Compound & Space group & Theory & Result \\
\hline
PbGe$_3$Si$_2$N$_8$ & R3m, No. 160 & PET-OMat-S (machine-learned potential) & unit-cell volume (hexagonal axes, 42 atoms) 440.9 Å³; volume per atom 10.50 Å³ \\
BaMnPuSe$_4$ & P2$_1$/m, No. 11 & r²SCAN+rVV10 & unit-cell volume (Z = 2) 377.4 Å³; volume per atom 26.96 Å³ \\
NaAcN$_2$H$_2$ & C2/m, No. 12 & r2SCAN meta-GGA & volume of the unit cell (Z = 4) 324.7 Å³ \\
Ba$_2$La$_2$Cu$_2$Ti$_2$O$_{11}$ & P4/mmm, No. 123 & r2SCAN meta-GGA & volume of the conventional unit cell (19 atoms) 245.1 Å³ \\
LuFeAl$_2$ & Cmcm, No. 63 & r2SCAN meta-GGA & unit cell volume (Z = 4) 279.0 Å³ \\
HfO$_2$ (hafnium oxide) & P4$_2$/nmc, No. 137 & PW91 & conventional cell volume (6 atoms) 67.84 Å³ \\
TiC & P3m1 & GFN1-xTB (tight binding) & unit cell volume (10 atoms) 107.3 Å³; volume per atom 10.73 Å³ \\
Cu$_2$ScAlO$_4$ & P$\bar{6}$m2, No. 187 & MACE-MPA-0 (machine-learned potential) & volume of the conventional unit cell (Z = 2) 187.4 Å³ \\
beta-W-type Nb$_3$In & - & r2SCAN meta-GGA & volume of the conventional unit cell 149.4 Å³; number of formula units Z 2 \\
Cs2AgCl7 & I4/mmm & HSE06 hybrid DFT & unit-cell volume 660.9 Å³; number of atoms in the cell 20 \\
KYPt$_2$As$_2$ & P6$_3$/mmc, No. 194 & DFT (PBEsol) & cell volume 273.6 Å³; number of atoms in the cell 12 \\
TiGeSi$_2$O$_8$ & Immm, No. 71 & MACE-MPA-0 (machine-learned potential) & unit-cell volume 217.5 Å³; number of formula units Z 2; volume per atom 9.063 Å³ \\